PET-OMAD-S (machine-learned potential) gives B2 IrAl a conventional cell volume of 26.71 Å³ and a number of atoms in the cell of 2.
DFT-r2SCAN gives Cu6FeSnS8 (space group #216) a conventional cell volume (Z = 4) of 1180 Å³ and a volume per atom of 18.44 Å³.
CHGNet 0.3.0 (machine-learned potential) predicts that Tb3Al (space group Pm-3m) has a conventional cell volume of 109.6 Å³ and a number of formula units Z of 1.
DFT-r2SCAN predicts that ThFe4Al8 (space group I4/mmm) has a conventional cell volume (Z = 2) of 390.3 Å³.
r2SCAN+rVV10 predicts that In2V3Cl8 (space group #194) has a conventional cell volume of 666.1 Å³ and a number of formula units Z of 2.
DFT-r2SCAN predicts that YPd2GaSi (space group #129) has a conventional cell volume of 176.4 Å³ and a number of formula units Z of 2.
r2SCAN+U gives CeFeW3O12 (space group #2) a conventional cell volume (68 atoms) of 911.9 Å³.
DFT-PBE predicts that AgTe3 (space group #229) has a conventional cell volume (Z = 2) of 231.7 Å³.
r2SCAN+D4 gives AlSb2S4Br (space group C2/m) a conventional cell volume (16 atoms) of 372.0 Å³.
SevenNet-0 (machine-learned potential) predicts that SrRhF6 (space group #166) has a conventional cell volume (hexagonal axes, 24 atoms) of 330.7 Å³.
r2SCAN+U+rVV10 predicts that fresnoite-type Rb2V3O8 has a conventional cell volume of 431.1 Å³ and a number of formula units Z of 2.
HSE12s+SOC predicts that MoZn2Ga (space group #123) has a conventional cell volume of 57.84 Å³ and a number of atoms in the cell of 4.